DFT results

Calculations on C17H9F4N (space group P-1) with r²SCAN+rVV10 yield a hole eff. mass (b direction) of 1.7 m₀.

Calculations on V2NiGa (space group Immm) with DFT (r2SCAN) yield an average QTAIM atomic volume of V of 11.2 Å³, an average QTAIM atomic volume of Ni of 14.3 Å³ and an average QTAIM atomic volume of Ga of 14.6 Å³.